Calculations on Be2HfF8 (P-4n2) with r2SCAN yield a misfit strain for the best symmetry-preserving match to Ge(001) of 12.9 %, an area of the smallest cell lattice-matched to germanium (001) to within 2% of 193 Å², an in-plane strain for the best simple symmetry-conserving match to the germanium (001) substrate of 12.9 % and an epitaxial strain on Ge(001) (best simple match) of 12.9 %.